First-principles data

1. C3Ca3IrN3 in P63/m, T/K = 300: DFT (r2SCAN) a-axis lattice thermal conductivity 1.7 W/(m·K), lattice thermal conductivity along the b axis 1.7 W/(m·K), LTC along the c-axis 3.3 W/(m·K)
2. CrF4In in C2/m, T/K = 300: r2SCAN+U+rVV10 κph 1.9 W/(m·K), κ_lat without phonon-isotope scattering 2.0 W/(m·K), lattice thermal conductivity including grain-boundary scattering (100 nm grains) 1.8 W/(m·K), lattice thermal diffusivity 0.89 mm²/s, isochoric volumetric heat capacity 2.18 MJ/(m³ K), heat-capacity-weighted anharmonic linewidth (% of frequency) 5.9
3. GePSb in Pm, T/K = 600: r2SCAN+rVV10 κph 4.9 W/(m·K), κ_lat without phonon-isotope scattering 5.0 W/(m·K), lattice thermal conductivity including grain-boundary scattering (100 nm grains) 3.1 W/(m·K), lattice thermal diffusivity 3.1 mm²/s, isochoric volumetric heat capacity 1.59 MJ/(m³ K), heat-capacity-weighted anharmonic linewidth (% of frequency) 1.3
4. HfN3P in C2/c, T/K = 300: DFT (r2SCAN) κph 8.5 W/(m·K), κ_lat without phonon-isotope scattering 8.5 W/(m·K), lattice thermal conductivity including grain-boundary scattering (100 nm grains) 5.1 W/(m·K), lattice thermal diffusivity 3.5 mm²/s, isochoric volumetric heat capacity 2.41 MJ/(m³ K), heat-capacity-weighted anharmonic linewidth (% of frequency) 1.3
5. magnesium orthovanadate in R-3m, T/K = 300: DFT (r2SCAN) a-axis lattice thermal conductivity 8.7 W/(m·K), lattice thermal conductivity along the b axis 8.7 W/(m·K), LTC along the c-axis 10 W/(m·K)
6. MnO6Y2Zn in P21/c, T/K = 300: r2SCAN+U κph 5.0 W/(m·K), κ_lat without phonon-isotope scattering 5.1 W/(m·K), lattice thermal conductivity including grain-boundary scattering (100 nm grains) 3.6 W/(m·K), lattice thermal diffusivity 1.7 mm²/s, isochoric volumetric heat capacity 2.94 MJ/(m³ K), heat-capacity-weighted anharmonic linewidth (% of frequency) 2.2
7. Ba2YScS5 in Cmc21, at 300 K: r2SCAN+rVV10 κph 2.2 W/(m·K), κ_lat without phonon-isotope scattering 2.2 W/(m·K), lattice thermal conductivity including grain-boundary scattering (100 nm grains) 1.6 W/(m·K), lattice thermal diffusivity 1.5 mm²/s, isochoric volumetric heat capacity 1.48 MJ/(m³ K), heat-capacity-weighted anharmonic linewidth (% of frequency) 2.0
8. B4O8Te in C2/c, T/K = 600: DFT (r2SCAN) a-axis lattice thermal conductivity 4.8 W/(m·K), lattice thermal conductivity along the b axis 4.8 W/(m·K), LTC along the c-axis 5.5 W/(m·K)
9. GaNOSn in Pca21, T/K = 300: r2SCAN+rVV10 a-axis lattice thermal conductivity 30 W/(m·K), lattice thermal conductivity along the b axis 3.9 W/(m·K), LTC along the c-axis 38 W/(m·K)
10. BaMnS5Y2 in I4/mcm, T/K = 300: DFT (r2SCAN) a-axis lattice thermal conductivity 1.2 W/(m·K), lattice thermal conductivity along the b axis 1.2 W/(m·K), LTC along the c-axis 1.1 W/(m·K)
11. CrOSe in C2/m, T/K = 300: DFT (r2SCAN) a-axis lattice thermal conductivity 16 W/(m·K), lattice thermal conductivity along the b axis 20 W/(m·K), LTC along the c-axis 22 W/(m·K)
12. aluminum antimonate in I41md, T/K = 300: DFT (r2SCAN) a-axis lattice thermal conductivity 28 W/(m·K), lattice thermal conductivity along the b axis 28 W/(m·K), LTC along the c-axis 31 W/(m·K)
13. O'-form phosphorus pentoxide, T/K = 300: r2SCAN+rVV10 a-axis lattice thermal conductivity 4.1 W/(m·K), lattice thermal conductivity along the b axis 14 W/(m·K), LTC along the c-axis 5.5 W/(m·K)
14. Ca2O3Sr in P-3m1, T/K = 300: DFT (r2SCAN) κph 9.1 W/(m·K), κ_lat without phonon-isotope scattering 9.2 W/(m·K), lattice thermal conductivity including grain-boundary scattering (100 nm grains) 6.0 W/(m·K), lattice thermal diffusivity 3.8 mm²/s, isochoric volumetric heat capacity 2.40 MJ/(m³ K), heat-capacity-weighted anharmonic linewidth (% of frequency) 2.1
15. double perovskite Ca2FeO6Os, T/K = 600: r2SCAN+U κph 3.0 W/(m·K), κ_lat without phonon-isotope scattering 3.0 W/(m·K), lattice thermal conductivity including grain-boundary scattering (100 nm grains) 2.6 W/(m·K), lattice thermal diffusivity 0.88 mm²/s, isochoric volumetric heat capacity 3.40 MJ/(m³ K), heat-capacity-weighted anharmonic linewidth (% of frequency) 5.3
16. Ba4Ir3NbO12 in R-3m, T/K = 300: DFT (r2SCAN) a-axis lattice thermal conductivity 3.9 W/(m·K), lattice thermal conductivity along the b axis 3.9 W/(m·K), LTC along the c-axis 5.2 W/(m·K)
17. FeO6RhSr3 in R-3c, T/K = 300: r2SCAN+U a-axis lattice thermal conductivity 4.6 W/(m·K), lattice thermal conductivity along the b axis 4.6 W/(m·K), LTC along the c-axis 7.6 W/(m·K)
18. Ba2FHI2 in P-4m2, T/K = 300: r2SCAN+rVV10 a-axis lattice thermal conductivity 2.6 W/(m·K), lattice thermal conductivity along the b axis 2.6 W/(m·K), LTC along the c-axis 1.5 W/(m·K)
19. AmOBr in P4/nmm, at 300 K: r2SCAN+rVV10 κph 5.1 W/(m·K), κ_lat without phonon-isotope scattering 5.1 W/(m·K), lattice thermal conductivity including grain-boundary scattering (100 nm grains) 3.9 W/(m·K), lattice thermal diffusivity 2.8 mm²/s, isochoric volumetric heat capacity 1.83 MJ/(m³ K), heat-capacity-weighted anharmonic linewidth (% of frequency) 1.5
20. MgMnO2 in R-3m, T/K = 600: r2SCAN+U κph 6.5 W/(m·K), κ_lat without phonon-isotope scattering 6.5 W/(m·K), lattice thermal conductivity including grain-boundary scattering (100 nm grains) 5.2 W/(m·K), lattice thermal diffusivity 1.7 mm²/s, isochoric volumetric heat capacity 3.85 MJ/(m³ K), heat-capacity-weighted anharmonic linewidth (% of frequency) 5.1
21. CrGeNbO6 in P42nm, T/K = 600: r2SCAN+U a-axis lattice thermal conductivity 6.5 W/(m·K), lattice thermal conductivity along the b axis 6.5 W/(m·K), LTC along the c-axis 6.6 W/(m·K)
22. F8Ni2Pd in C2/m, T/K = 600: r2SCAN+U κph 2.5 W/(m·K), κ_lat without phonon-isotope scattering 2.5 W/(m·K), lattice thermal conductivity including grain-boundary scattering (100 nm grains) 2.1 W/(m·K), lattice thermal diffusivity 0.74 mm²/s, isochoric volumetric heat capacity 3.39 MJ/(m³ K), heat-capacity-weighted anharmonic linewidth (% of frequency) 7.3
23. thulium phosphate in I41/amd, T/K = 600: DFT (r2SCAN) κph 7.8 W/(m·K), κ_lat without phonon-isotope scattering 7.8 W/(m·K), lattice thermal conductivity including grain-boundary scattering (100 nm grains) 5.4 W/(m·K), lattice thermal diffusivity 2.5 mm²/s, isochoric volumetric heat capacity 3.13 MJ/(m³ K), heat-capacity-weighted anharmonic linewidth (% of frequency) 2.2
24. gamma-calcium sulfate in P6222, T/K = 600: DFT (r2SCAN) κph 1.5 W/(m·K), κ_lat without phonon-isotope scattering 1.5 W/(m·K), lattice thermal conductivity including grain-boundary scattering (100 nm grains) 1.4 W/(m·K), lattice thermal diffusivity 0.63 mm²/s, isochoric volumetric heat capacity 2.41 MJ/(m³ K)
25. CsErS2 in R-3m, T/K = 600: r2SCAN+rVV10 κph 1.9 W/(m·K), κ_lat without phonon-isotope scattering 1.9 W/(m·K), lattice thermal conductivity including grain-boundary scattering (100 nm grains) 1.5 W/(m·K), lattice thermal diffusivity 1.3 mm²/s, isochoric volumetric heat capacity 1.46 MJ/(m³ K), heat-capacity-weighted anharmonic linewidth (% of frequency) 3.9
26. Ca3BN3 in P4/mmm, at 600 K: DFT (r2SCAN) a-axis lattice thermal conductivity 5.9 W/(m·K), lattice thermal conductivity along the b axis 5.9 W/(m·K), LTC along the c-axis 2.4 W/(m·K)
27. Mg6Sn2Ge in Immm, at 300 K: DFT (r2SCAN) a-axis lattice thermal conductivity 5.6 W/(m·K), lattice thermal conductivity along the b axis 5.3 W/(m·K), LTC along the c-axis 5.0 W/(m·K)
28. CaO2Tl2 in R-3m, T/K = 300: r2SCAN+rVV10 κph 4.0 W/(m·K), κ_lat without phonon-isotope scattering 4.0 W/(m·K), lattice thermal conductivity including grain-boundary scattering (100 nm grains) 3.3 W/(m·K), lattice thermal diffusivity 2.0 mm²/s, isochoric volumetric heat capacity 1.99 MJ/(m³ K), heat-capacity-weighted anharmonic linewidth (% of frequency) 3.2
29. PScSe4 in C2/m, T/K = 300: r2SCAN+rVV10 a-axis lattice thermal conductivity 3.1 W/(m·K), lattice thermal conductivity along the b axis 1.7 W/(m·K), LTC along the c-axis 0.71 W/(m·K)
30. cesium hexatantalate in I4/m, T/K = 600: DFT (r2SCAN) κph 0.40 W/(m·K), κ_lat without phonon-isotope scattering 0.40 W/(m·K), lattice thermal conductivity including grain-boundary scattering (100 nm grains) 0.39 W/(m·K), lattice thermal diffusivity 0.22 mm²/s, isochoric volumetric heat capacity 1.84 MJ/(m³ K), heat-capacity-weighted anharmonic linewidth (% of frequency) 6.7
31. LiMnVO4 in Cmcm, at 300 K: r2SCAN+U a-axis lattice thermal conductivity 6.0 W/(m·K), lattice thermal conductivity along the b axis 5.5 W/(m·K), LTC along the c-axis 7.0 W/(m·K)
32. monoclinic CaO6Sr2W, T/K = 600: DFT (r2SCAN) a-axis lattice thermal conductivity 1.6 W/(m·K), lattice thermal conductivity along the b axis 1.5 W/(m·K), LTC along the c-axis 1.6 W/(m·K)